Crystal & Space group & Case & Functional & Remark & Result \\
\hline
langbeinite-type Mg$_2$Mo$_3$O$_{12}$Tl$_2$ & - & - & DFT-r2SCAN & - & mean Bader basin volume (Tl) 32.4 Å³; mean Bader basin volume (Mg) 4.6 Å³; mean Bader basin volume (Mo) 11.0 Å³; mean Bader basin volume (O) 17.0 Å³ \\
LiSbBr6 & C2/m & - & r²SCAN+rVV10 & - & distance to the next valence band 0.06 eV \\
Sc3BiAsO & P21/m & - & DFT-r2SCAN & - & states at the Fermi level per eV per atom of its element (Sc 3d) 0.72; states at the Fermi level per eV per atom of its element (Bi 6s) 0.004; states at the Fermi level per eV per atom of its element (Bi 6p) 0.078; states at the Fermi level per eV per atom of its element (As 4s) 0.006; states at the Fermi level per eV per atom of its element (As 4p) 0.036; states at the Fermi level per eV per atom of its element (O 2p) 0.035 \\
InO$_6$Sr$_2$Ta & P2$_1$/c & Ta antisite on the In site, defect formation energy minimized over growth conditions & r²SCAN with HSE06 band edges & further charges may be stable & formation energy with Fermi level in mid gap -1.06 eV \\
Cl$_4$NaTc & P-1 & - & r²SCAN+rVV10 shifted to the HSE06 gap & - & onset of direct absorption at 1 per μm 3.00 eV; theoretical onset above band gap 0.05 eV; onset of direct absorption at 10 per μm 3.01 eV; direct absorption at 589 nm 0.00 per μm; efficiency of an ideal solar cell 0.5 μm thick by direct absorption 4.3 % \\
Sr4CaTe5 & I4/mmm & (112) surface, ending in half a plane of CaTe over SrTe, from the bulk band edges & DFT-HSE06 & - & surface electron affinity 2.50 eV \\
Al$_2$C$_3$N$_6$ & R-3c & vacant Al site & r²SCAN with HSE06 band edges & - & zero phonon line (electron capture at charge -2) 1.62 eV; relaxation energy (electron capture at charge -2) 0.77 eV; mean phonon energy (electron capture at charge -2) 83 meV; lower bound on the Huang Rhys factor (electron capture at charge -2) 9.3; classical barrier to nonradiative capture (electron capture at charge -2) 0.24 eV; emission peak if radiative (electron capture at charge -2) 0.85 eV \\
GdLa$_2$Pb$_9$ & P-3m1 & - & HISS & - & theoretical band gap 0.00 eV \\